Simulation summary

orthorhombic ZnAl3SiN5 (P2221); r2SCAN; electronic contribution to the dielectric constant 4.50; frequency of the softest optical mode at the Brillouin-zone center 101 1/cm; maximum zone-center phonon frequency with LO-TO splitting 1009 1/cm; mean polar phonon frequency 600 1/cm
AsTeBr (R3m); HSE06+D3; electronic contribution to the dielectric constant 11.79; frequency of the softest optical mode at the Brillouin-zone center 84 1/cm; maximum zone-center phonon frequency with LO-TO splitting 256 1/cm
triclinic HBO2 (P1); r2SCAN; electronic contribution to the dielectric constant 2.71; frequency of the softest optical mode at the Brillouin-zone center 189 1/cm; maximum zone-center phonon frequency with LO-TO splitting 3454 1/cm
rhombohedral Ag(BF4)3 (R3c); r2SCAN and HSE06 (remark: has imaginary modes); electronic contribution to the dielectric constant 2.89; real part of the refractive index 1.70; n_max − n_min 0.028; sub-bandgap reflectance 0.067; electronic dipole polarizability 19.6 Å³ per formula unit; maximum polar-mode LO frequency ωLO 1303 1/cm
SrZnAsF (P4/nmm); HSE06; electronic contribution to the dielectric constant 6.64; real part of the refractive index 2.58; n_max − n_min 0.653; sub-bandgap reflectance 0.194; electronic dipole polarizability 11.9 Å³ per formula unit
orthorhombic Sr3SiO (Imma); r2SCAN and r2SCAN+rVV10; electronic contribution to the dielectric constant 12.3; ε0 − ε∞ 17.0; real part of the refractive index 3.51; n_max − n_min 0.089; sub-bandgap reflectance 0.309; electronic dipole polarizability 23.8 Å³ per formula unit
rhombohedral FeAlF6 (R-3); r2SCAN+U and HSE06; electronic contribution to the dielectric constant 2.20; ε0 − ε∞ 4.14; real part of the refractive index 1.48; n_max − n_min 0.009; sub-bandgap reflectance 0.038; electronic dipole polarizability 6.36 Å³ per formula unit
cubic La3Au3Sb4 (I-43d); r2SCAN and r2SCAN+rVV10; electronic contribution to the dielectric constant 22.5; ε0 − ε∞ 5.38; real part of the refractive index 4.75; n_max − n_min 0.000; sub-bandgap reflectance 0.425; electronic dipole polarizability 54.9 Å³ per formula unit